Calculated properties

tetragonal Nb2WTaSi4P4 in I4mm, No. 107 was studied in DFT-PBEsol, where its unit cell volume equals 350.7 Å³ and its number of formula units Z equals 2.

K2CdFCl3 in Immm was studied in DFT-PBEsol, where its conventional cell volume equals 357.7 Å³ and its number of formula units Z equals 2.

Within r²SCAN+rVV10, tetragonal Pb4Sn2SiO8 in I-4m2, No. 119 is found to have a unit cell volume (Z = 2) of 570.2 Å³ and a volume per atom of 19.01 Å³.

dolomite-type BaTi(BO3)2 in R-3 was studied in DFT-HSE06, where its volume of the conventional unit cell (hexagonal axes, Z = 3) equals 362.7 Å³ and its volume per atom equals 12.09 Å³.

trigonal V2TiSe4S2 in P3m1, No. 156 was studied in r²SCAN+rVV10, where its volume of the conventional unit cell equals 186.6 Å³, its number of atoms in the cell equals 9 and its volume per atom equals 20.73 Å³.

monoclinic CuCaAs2O7 in P21/c, No. 14 was studied in r²SCAN+U, where its cell volume (Z = 4) equals 565.0 Å³ and its volume per atom equals 12.84 Å³.

Within PET-OMat-S (machine-learned potential), tetragonal CoPd6Si7 in P4/mmm, No. 123 is found to have a unit cell volume of 192.9 Å³ and a number of atoms in the cell of 14.

Within DFT-r2SCAN, monoclinic PaGe in C2/m, No. 12 is found to have a conventional cell volume of 186.3 Å³ and a number of atoms in the cell of 8.

Within SevenNet-l3i5 (machine-learned potential), rhombohedral Y2La2Ba3O9 in R3, No. 146 is found to have a unit cell volume (hexagonal axes, Z = 3) of 905.6 Å³.

rhombohedral Ca4N2HCl in R-3m, No. 166 was studied in optB88-vdW, where its unit cell volume (hexagonal axes) equals 413.8 Å³ and its number of formula units Z equals 3.

Ti6Mn9BeGa2 in C2 was studied in DFT-r2SCAN, where its cell volume (36 atoms) equals 520.9 Å³ and its volume per atom equals 14.47 Å³.

Within DFT-r2SCAN, CrSi2 in P6422 is found to have a unit cell volume of 104.3 Å³ and a number of atoms in the cell of 9.